Calculated properties

With PET-OMAD-S (machine-learned potential), we obtain for Ti2GaN (space group R-3m) a unit cell volume (hexagonal axes, 12 atoms) of 152.2 Å³ and a volume per atom of 12.68 Å³.